Simulation summary

At the r2SCAN+rVV10 level, C8H18N2NiS2 (Pc) shows a heat of formation of -0.14 eV/atom.